DFT results

## Sc4Pb3O9 in R-3
MACE-MPA-0 (machine-learned potential) results
volume of the conventional unit cell (hexagonal axes): 683.9 Å³
number of atoms in the cell: 48

## Hf4Ir4Bi3Sb in P-43m
MACE-MPA-0 (machine-learned potential) results
volume of the unit cell: 265.8 Å³
number of atoms in the cell: 12

## Cu4PdHf in F-43m
DFT (r2SCAN) results
unit-cell volume: 319.0 Å³
number of formula units Z: 4

## Cs2AgCl4 in Cmce
HSEsol results
cell volume (28 atoms): 907.5 Å³
volume per atom: 32.41 Å³

## Ti4SrBa5O14 in Amm2
DFT (r2SCAN) results
unit cell volume: 675.1 Å³
number of formula units Z: 2
volume per atom: 14.06 Å³

## PbBrF in P4/nmm
HSE06+D3 results
unit cell volume (6 atoms): 129.4 Å³
volume per atom: 21.56 Å³

## TaK2SbO6 in Fm-3m
DFT-PBE results
unit cell volume (Z = 4): 519.7 Å³

## VAl2O4 in Cmcm
r2SCAN+U results
unit cell volume: 1076 Å³
number of formula units Z: 16

## NiAs-type AlAs in P6_3/mmc
DFT-PBEsol results
volume of the conventional unit cell: 72.25 Å³
number of atoms in the cell: 4
volume per atom: 18.06 Å³

## BiScKCsTe4 in P2/m
SCAN results
cell volume V (Z = 1): 293.6 Å³

## CoSi2 in I4_1/acd
DFT (r2SCAN) results
conventional cell volume (48 atoms): 586.6 Å³

## InZnCoHf in Imm2
DFT-PBEsol results
unit-cell volume (8 atoms): 125.0 Å³